Computed values

* Mg0.622Zn0.378Te (space group F-43m), random alloy: HSE06 calculated band gap including spin-orbit coupling 2.55 eV, calculated band-gap bowing 0.60 eV
* Sn5Tl2La3 (space group Cmmm, orthorhombic): r2SCAN hyperbolic window width 0.00 eV, mean imaginary part of the interband dielectric function from 800 to 2500 nm 47
* PbPdPu (space group P63/mmc, hexagonal): r2SCAN D(EF) with spin-orbit interaction 0.74 per eV per atom
* Mn2KRbBr6 (space group C2/c, monoclinic): r2SCAN+U+rVV10 distance to the convex hull 75 meV per atom, theoretical density 3.39 g/cm³
* La2SbSe (space group P4/mmm, tetragonal): r2SCAN+rVV10 D(EF) with spin-orbit interaction 0.41 per eV per atom
* IrScSrO6 (space group P312, trigonal), 600 K: r2SCAN (remark: metallic, and in good metals electrons carry most of the heat; the lattice part leaves out scattering by electrons, so may be too high) lattice thermal conductivity κL 1.7 W/mK, lattice thermal conductivity κl in the absence of isotopic disorder 1.7 W/mK, lattice thermal conductivity at a grain size of 100 nm 1.4 W/mK, lattice thermal diffusivity αL 0.61 mm²/s, volumetric specific heat at constant volume 2.70 MJ/(m³ K), anharmonic phonon linewidth as a percentage of phonon frequency (weighted by heat capacity) 5.3
* ZnPd12Fe3 (space group P4/mmm, tetragonal): r2SCAN Fe 3d orbital occupancy per atom 6.3, DOS-weighted average of E − EF over occupied Fe 3d states -4.02 eV, Pd 4d orbital occupancy per atom 9.3, DOS-weighted average of E − EF over occupied Pd 4d states -2.87 eV, Zn 3d orbital occupancy per atom 10, DOS-weighted average of E − EF over occupied Zn 3d states -6.97 eV
* B1 KBr, electrons as charge carriers: HSE06 with spin–orbit coupling thermopower at 600 K for a doping level of 1e+18 cm⁻³ -458 uV/K, thermopower at 600 K for a doping level of 1e+19 cm⁻³ -264 uV/K, thermopower at 600 K for a doping level of 1e+20 cm⁻³ -100 uV/K
* PtPdBaSb2 (space group I4/mmm, tetragonal): r2SCAN electrical resistivity at 300 K 36.0 micro-ohm cm
* Re2MnO8 (space group C2/m, monoclinic): r2SCAN+U+rVV10 effective mass of holes in the b direction 2.1 m0, m*h (16° off [10−1]) 8.4 m0
* La4Ni3In16 (space group P4/mmm): r2SCAN V/N 24.0 A^3/atom
* K6Si2OS6 (space group P21/c, monoclinic): r2SCAN+rVV10 formation energy from the elements -1.56 eV atom⁻¹
* IrInSe3 (space group C2/m, monoclinic): HSE06 calculated direct band gap 1.57 eV, calculated band gap including spin-orbit coupling 1.05 eV, calculated direct gap Eg,dir with spin-orbit coupling included 1.48 eV
* La6Mg23Se (space group Fm-3m): r2SCAN shear modulus μ 23.9 GPa, Young modulus 60.0 GPa, Poisson ratio (ν) 0.26, theoretical density 3.12 g/cm³, bulk modulus 40.9 GPa, universal anisotropy index (5G_V/GR + KV/KR − 6) 0.71
* Sc2NiB6 (space group Pbam): r2SCAN stiffness matrix element C11 525 GPa, stiffness matrix element C12 97.9 GPa, stiffness matrix element C13 72.1 GPa, stiffness matrix element C22 515 GPa, stiffness matrix element C23 75.6 GPa, stiffness matrix element C33 376 GPa
* In3Pt3Sr (space group P63/m, hexagonal): r2SCAN Sr 4d PDOS at EF (states/eV/Sr atom) 0.15, Pt 5d PDOS at EF (states/eV/Pt atom) 0.15, In 5s PDOS at EF (states/eV/In atom) 0.067, In 5p PDOS at EF (states/eV/In atom) 0.26
* Ge2AsS2 (space group C2/m, monoclinic): r2SCAN+rVV10 (remark: elastically unstable) stiffness matrix element C44 -7.8 GPa, stiffness matrix element C55 6.7 GPa, stiffness matrix element C66 10.9 GPa, stiffness matrix element C15 2.8 GPa, stiffness matrix element C25 0.1 GPa, stiffness matrix element C35 2.8 GPa
* ScSeS (space group C2/m, monoclinic): r2SCAN with spin–orbit coupling (remark: The undoped crystal's own electrons and holes change the coefficient by 10 μV/K or more up to 10¹⁹ per cm³ at 600 K and up to 10²⁰ at 900 K, and the second set's often at heavier doping and lower temperature too. Those values hang on the gap, and on giving electrons and holes the same relaxation time. r2SCAN usually makes a gap too narrow. HSE06 gives these bands a gap of 0.89 eV) Seebeck coefficient α at 300 K without doping 11 uV/K, Seebeck coefficient α at 600 K without doping -2 uV/K, Seebeck coefficient α at 900 K without doping 0 uV/K
* Al9Mn4 (space group Fmm2, orthorhombic): r2SCAN largest local moment 3.18 μB, saturation magnetisation μ_0M_s 0.00 T, abs(P(EF)) 0.00 %, min(E_non-FM) − EFM -26.4 meV per magnetic atom
* V3CoNi4 (space group I4/mmm): r2SCAN electronic DOS at the Fermi energy 0.63 per eV per atom
* TiAuAgCs2S4 (space group C222, orthorhombic), at 1.5 GPa: HSE06 V/N 26.9 A^3/atom
* Na2H4TeO6 (space group C2/c, monoclinic): r2SCAN+rVV10 distance to the convex hull 0.0 meV per atom, atomization energy per atom 3.79 eV atom⁻¹, theoretical density 3.48 g/cm³, DFT+SOC formation energy -1.379 eV atom⁻¹
* KSbO3-type Ru3Bi3O11: r2SCAN electronic DOS at the Fermi energy 0.21 per eV per atom
* Zn4O2NF (space group I-4, tetragonal): HSE06 B (HSE06) 119 GPa, elastic shear modulus μ at the HSE06 level 39 GPa, HSE06 Young's modulus 104 GPa